Simulation summary

With HSE06, we obtain for pyrope (Mg3Al2Si3O12) (remark: the highest of several) an ω_LO(q → 0) of 1064 1/cm.